Calculated properties

SG4 gives PtRuMoW in Ama2, no. 40 a unit cell volume of 239.0 Å³ and a number of formula units Z of 4.